hexagonal Pt₆CrNb (P6̄m2); DFT-PBEsol (remark: doubtful: two programs disagree under PBEsol; another spin order may be lower); magnetic moment: 3.00 μB per formula unit
orthorhombic Mn₂C (Pnnm); DFT-PBEsol; magnetic moment: 2.82 μB per formula unit
monoclinic Sr₂SiS₄ (P2₁/m); r²SCAN+rVV10; magnetic moment: 0.00 μB per formula unit
Sr2ZnRuO5 (Cmc21); DFT (r2SCAN); magnetic moment: 0.00 μB per formula unit
orthorhombic ZnPt₃Sr₃ (Cmcm); r²SCAN+rVV10; magnetic moment: 0.00 μB per formula unit
KTl3Pu2Se6 (C2/m); r²SCAN+rVV10; magnetic moment: 0.00 μB per formula unit
monoclinic AlY₂N₃ (C2/c); DFT (r2SCAN); magnetic moment: 0.00 μB per formula unit
cubic AgGdCs₂Cl₆ (Fm3̄m); PBE+U; magnetic moment: 7.0 μB per formula unit
orthorhombic CrW₅Ta₆ (Immm); DFT (r2SCAN); magnetic moment: 0.00 μB per formula unit
tetragonal Mn₃Nb₂Ti (P4/mmm); r²SCAN-L; magnetic moment: 0.38 μB per formula unit
TiWAl10 (P312); AM05; magnetic moment: 0.00 μB per formula unit
monoclinic Ir₁₅Pt₂Ag₁₅S₃₂ (P2/m); DFT (r2SCAN); magnetic moment: 0.00 μB per formula unit
orthorhombic ZnSiN2 (Pna21); DFT (r2SCAN); magnetic moment: 0.00 μB per formula unit
hexagonal Au₄GdB (P6/mmm); PBE+U (remark: another spin order may be lower); magnetic moment: 7.54 μB per formula unit
hexagonal Al₅Ga₂Th₆CsGe₂Si₉ (P6̄m2); DFT (r2SCAN); magnetic moment: 0.00 μB per formula unit
triclinic TiMn₂O₅ (P1̄); r²SCAN+U (remark: the magnetic order is undecided); magnetic moment: 0.00 μB per formula unit